Calculated properties

r2SCAN run on rhombohedral barium hexafluoroiridate(IV) (#148) finished: magnetic moment at the Ir site = 0.52 μ_B, magnetic moment at the F site = 0.04 μ_B
r2SCAN+rVV10 run on amorphous Si0.7Ca0.24B0.06O0.41N0.88 (remark: a learned potential made the glass) finished: vL = 7.76 km/s, transverse speed of sound = 4.46 km/s